Computed values

We ran r2SCAN on a (112) slab of Sr5InGe2 (strontium indium germanide) (space group I4/mcm) (Sr termination above 2 Sr) and found that its work function is 2.49 eV.

We ran r2SCAN + spin-orbit coupling on TiV5Cr6 (space group Immm) and found that its local orbital moment on Ti for spin quantisation along the c axis is -0.007 Bohr magnetons and its m_orb(Ti) for M ∥ b is -0.007 Bohr magnetons.

When Cs2LiAlCl6 (cesium lithium aluminum chloride) (space group Fm-3m) (at 1.5 GPa) is calculated with HSE06, the calculated energy gap is 5.41 eV.

We ran r2SCAN on CdZnS2 (cadmium zinc sulfide) (space group Pmn2_1) and found that its unit cell dimension a is 3.954 Å, its unit-cell edge length b is 8.013 Å, its unit cell dimension c is 5.621 Å, its crystal density is 4.510 g/cc and its avg. NN distance rNN is 2.382 Å.

When Zn2SSe (space group P3m1) (+2.25% uniaxial strain along [0001], other dimensions held) is calculated with r2SCAN, the E_strained − E_unstrained is 4.248 meV per atom and the σ_uniaxial (tensile > 0) is 3.008 GPa.

When NbInB2O6 (space group Pmn2_1) is calculated with r2SCAN (remark: signs depend on the cell's orientation), the NLO coefficient d31 is 5.13 pm/V, the NLO coefficient d33 is 1.66 pm/V and the NLO coefficient d32 is -0.17 pm/V.

When Hf5NiRu4 intermetallic (space group P4/mmm) is calculated with r2SCAN, the minimum hafnium–nickel bond distance d_min is 2.76 Å and the minimum hafnium–ruthenium bond distance d_min is 2.79 Å.

When CsYHgSe3 (cesium yttrium mercury selenide) (space group Cmcm) is calculated with r2SCAN+rVV10, the mean atoms-in-molecules (AIM) basin volume for Cs is 37.4 Å3, the mean atoms-in-molecules (AIM) basin volume for Y is 15.3 Å3, the mean atoms-in-molecules (AIM) basin volume for Hg is 24.1 Å3 and the mean atoms-in-molecules (AIM) basin volume for Se is 36.2 Å3.

We ran r2SCAN+U on CoP2O6 (space group C2/c) and found that its shear modulus is 38.4 GPa, its Young's modulus (Y) is 97.3 GPa, its negative ratio of transverse to axial strain is 0.27, its crystal density is 3.36 g/cc, its bulk modulus under hydrostatic loading is 67.8 GPa and its universal anisotropy index A^U is 0.69.

When Al5PSb4 (space group Imm2) is calculated with PBEsol (remark: doubtful), the orientationally averaged electronic relative permittivity εr,∞ is 11.45, the directionally averaged lattice thermal conductivity κL at 300 K is 20.29 W/(m·K), the direction-averaged lattice contribution to the thermal conductivity at 300 K with every element isotopically pure is 20.55 W/(m·K) and the directionally averaged long-wavelength refractive index is 3.384.

When Sc2Mg2Ir4B (space group I4/mmm) is calculated with r2SCAN, the ε″ (interband, 3 eV) is 18 and the ε″ (interband, 5 eV) is 10.

We ran r2SCAN+rVV10 on MgIn4Bi2 intermetallic (space group Cmmm) and found that its unscreened plasma frequency is 7.12 eV, its √⟨v_F²⟩ is 10.9 ×10⁵ m/s, its ρ·λ is 11.2 ×10⁻¹⁶ Ω m², its plasma frequency along the direction where it is lowest is 6.72 eV, its largest intraband plasma frequency is 7.47 eV and its ρλ product along the best axis is 10.2 ×10⁻¹⁶ Ω m².

When Mg2RhIn intermetallic (space group P4/mmm) is calculated with r2SCAN, the 450 nm reflectance is 56 %, the 550 nm reflectance is 67 %, the 633 nm reflectance is 71 % and the 650 nm reflectance is 71 %.

When a-Si0.51Al0.27Ca0.22O1.65 is calculated with r2SCAN+rVV10 (remark: a learned potential made the glass), the harmonic lattice specific heat CV at 100 K is 0.273 J g⁻¹ K⁻¹, the harmonic lattice specific heat CV at 150 K is 0.429 J g⁻¹ K⁻¹, the harmonic lattice specific heat CV at 200 K is 0.556 J g⁻¹ K⁻¹, the harmonic lattice specific heat CV at 250 K is 0.660 J g⁻¹ K⁻¹, the harmonic lattice specific heat CV at 300 K is 0.744 J g⁻¹ K⁻¹ and the harmonic lattice specific heat CV at 400 K is 0.868 J g⁻¹ K⁻¹.

When RbAlSe2O7 (space group R-3m) is calculated with r2SCAN shifted to the HSE06 gap, the threshold energy for direct absorption of 1 per micrometer is 5.93 eV, the calculated optical absorption onset relative to Eg is 1.14 eV, the threshold energy for direct absorption of 10 per micrometer is 7.12 eV, the α at 589 nm (direct transitions only) is 0.00 per μm and the ideal solar conversion efficiency of a 0.5 micron thick PV cell without phonon-assisted absorption is 0.0 %.

We ran r2SCAN shifted to the HSE06 gap + spin-orbit coupling on AgPbBiCl6 (silver lead bismuth chloride) (space group P-31c) and found that its calculated optical absorption onset relative to Eg is 0.18 eV, its threshold energy for direct absorption of 10 per micrometer is 2.93 eV, its α at 589 nm (direct transitions only) is 0.00 per μm and its ideal solar conversion efficiency of a 0.5 micron thick PV cell without phonon-assisted absorption is 8.8 %.